First-principles data

Ba3Ta2O8 in No. 166
functional: r2SCAN
volume of the conventional unit cell (hexagonal axes): 681.7 Å³
number of atoms in the cell: 39

VPd3 in No. 221
functional: HSE06
remark: doubtful
conventional cell volume (4 atoms): 59.90 Å³
volume per atom: 14.98 Å³